Mo3Mn3B8 in Pmm2 by r²SCAN => mass density 7.21 g/cm3, formation energy with respect to competing phases 26 meV per atom, E_coh 5.88 eV per atom, electronic density of states at the Fermi level N(EF) 0.33 per eV per atom
La3Mg3Ag2Zn in P-62m by GGA-PBE => formation energy per atom -0.3 eV per atom
TiSi2C3 in I-4m2, +1% (001) biaxial strain by GGA-PBEsol (remark: doubtful) => effective mass of electrons 0.30 m₀
arsenic(V) chloride (AsCl5) in Pmmn by r²SCAN => V/N 30 Å³/atom
CsCr(CO3)2 in R-3 by r2SCAN+U, Reuss's bound at 300 K => r2SCAN+U Reuss bulk modulus BR at 300 K 52.7 GPa
AlCr2VO6 in R3 by r2SCAN+U => computed band gap 1.6 eV
half-Heusler ScRhTe by r²SCAN => V/N 21 Å³/atom
Al2O3: α-Al2O3 with 1 O and 4 H added, in charge state +2, structure f0ffe0 by PBEsol => ΔE vs. initial structure -2.12 eV
LiSrF3 in R-3c by HSE => computed minimum direct energy gap 9.70 eV, mass density 4.32 g/cm3, formation energy with respect to competing phases 59 meV per atom
Cu2P in Fm-3m by GGA-PBEsol => PBEsol orientation-averaged coefficient of linear thermal expansion α at 300 K in the full quasiharmonic approximation 16.4 10⁻⁶/K, proportion of the expansion from γ > 0 modes offset by γ < 0 modes at 300 K in PBEsol 0.0 %
lithium hexafluorohafnate (Li2HfF6) in P-31m by r²SCAN => formation energy per atom -3.7 eV per atom
Pb2TiSnO6 in Pmm2 by SevenNet-0 (machine-learned potential) => softest optical mode frequency at q = 0 (negative if unstable) -27.55 cm-1